{"formula": "YRh2Ga5", "sg": "Immm", "xc": "DFT (r2SCAN)", "shortest Rh–Ga distance [angstrom]": 2.40, "shortest Y–Rh distance [angstrom]": 3.22}
{"formula": "bcc elemental magnesium (110)", "case": "top layer Mg, then Mg", "xc": "DFT (r2SCAN)", "isotropic part of the surface stress tensor (positive for tension) [N/m]": 1.2}
{"formula": "Cd₂SeTe(110) covered by HfNi₂Si₂", "xc": "DFT (r2SCAN)", "γ_int [J/m2]": 1.01}
{"formula": "strontium zinc aluminum germanide Sr₂Zn₃AlGe₄", "sg": "P4̄m2", "xc": "DFT (r2SCAN)", "lightness (L*)": 76, "CIELAB a*": -1, "b* coordinate in CIELAB colour space": -4, "C*ab": 4}
{"formula": "K2MgF4", "sg": "I4/mmm", "xc": "r2SCAN+SOC", "valence-band spin-splitting energy [meV]": 0.00, "valence-band spin-splitting constant [eV Å]": 0.00, "conduction-band spin splitting Δc [meV]": 0.00, "conduction band spin splitting parameter αc [eV Å]": 0.00}
{"formula": "C₄H₁₆N₁₀O₆Se", "sg": "P1̄", "xc": "r2SCAN+rVV10", "electron occupation of the 2p subshell per nitrogen atom": 3.7, "nitrogen 2p band centre (filled states only, valence band top at zero) [eV]": -5.94, "electron occupation of the 4p subshell per selenium atom": 1.4, "selenium 4p band centre (filled states only, valence band top at zero) [eV]": -6.78}
{"formula": "lithium barium antimonide LiBaSb", "sg": "P6₃/mmc", "case": "p-type carriers", "xc": "HSE06+SOC", "highest power factor normalised by the relaxation time at 300 K [×10¹⁰ W/(m K² s)]": 4.0, "highest power factor normalised by the relaxation time at 600 K [×10¹⁰ W/(m K² s)]": 11, "highest power factor normalised by the relaxation time at 900 K [×10¹⁰ W/(m K² s)]": 18}
{"formula": "beryllium zinc selenide BeZnSe₂", "sg": "I4̄2d", "xc": "DFT (r2SCAN)", "atomic volume [Å3/atom]": 20}
{"formula": "TiSHI", "sg": "R3m", "xc": "SevenNet-l3i5+D3(BJ) (machine-learned potential)", "C44 [GPa]": 12.25, "ν_VRH": 0.315}
{"formula": "potassium barium iron oxide KBaFeO₃", "sg": "Cmce", "xc": "r2SCAN+U", "bulk/shear modulus ratio": 2.49, "longitudinal speed of sound [km/s]": 4.55, "transverse sound velocity [km/s]": 2.32, "vm [km/s]": 2.60, "TD [K]": 296, "lower limit of lattice thermal conductivity [W/(m K)]": 0.75}
{"formula": "yttrium indium copper telluride YInCu₂Te₄", "sg": "P2/m", "xc": "DFT (r2SCAN)", "atomic volume [Å3/atom]": 28}
{"formula": "sodium lanthanum uranium telluride Na₃La₃UTe₈", "sg": "R3̄m", "xc": "r2SCAN+rVV10", "magnetic polarization J [T]": 0.043}